Calculated properties

At the SevenNet-l3i5 (machine-learned potential) level, Sc3TiO6 [P-62m, hexagonal] shows a unit cell volume (Z = 1) of 143.3 Å³.
According to PET-OMat-S (machine-learned potential), BaRu2SiP [I4mm, tetragonal] has a unit cell volume of 206.3 Å³ and a number of atoms in the cell of 10.
According to WC, Ca3Hf3Sb2P4 [P-1] has a unit cell volume of 268.0 Å³ and a number of atoms in the cell of 12.
At the SG4 level, Sb4BNAs4 [I-4] shows a unit cell volume (20 atoms) of 423.7 Å³.
At the r²SCAN level, Ta6Fe2Ni [I4/mcm] shows a unit cell volume (36 atoms) of 558.7 Å³.
According to PBE+U, Rb2K2Mn2O5 [P21/c, monoclinic] has a unit cell volume of 422.8 Å³ and a number of formula units Z of 2.
At the r²SCAN level, SnCuSi2O6 [C2/c, monoclinic] shows a unit cell volume of 511.0 Å³, a number of atoms in the cell of 40 and a volume per atom of 12.78 Å³.
According to r2SCAN+rVV10, CdCN3H6I3 [Cc] has a unit cell volume of 1038 Å³ and a number of atoms in the cell of 56.
At the SevenNet-0 (machine-learned potential) level, MoTiB2 [I41md, tetragonal] shows a unit cell volume of 165.8 Å³, a number of atoms in the cell of 16 and a volume per atom of 10.36 Å³.
According to revTPSS, HgO [R3m, rhombohedral] (remark: doubtful: it relaxed to a cell whose proportions differ from the given one's by over 8%) has a unit cell volume (hexagonal axes) of 306.5 Å³ and a number of atoms in the cell of 18.
According to r2SCAN+U, hexagonal BaCoO3 has a unit cell volume (10 atoms) of 132.4 Å³ and a volume per atom of 13.24 Å³.
At the r²SCAN level, Mg2Ru5AlP2 [P4/mbm, tetragonal] shows a unit cell volume of 284.6 Å³ and a number of atoms in the cell of 20.
According to rVV10, MgY2Se4 [R-3m] has a unit cell volume (hexagonal axes) of 648.6 Å³ and a number of formula units Z of 3.
According to r2SCAN+rVV10, C15 LaAl2 has a unit cell volume of 533.1 Å³ and a number of formula units Z of 8.
At the r²SCAN level, CuSb [P63/mmc, hexagonal] shows a unit cell volume (4 atoms) of 77.08 Å³.
According to SevenNet-l3i5 (machine-learned potential), Ruddlesden-Popper Ba2SnO4 [I4/mmm, tetragonal] has a unit cell volume (14 atoms) of 239.9 Å³.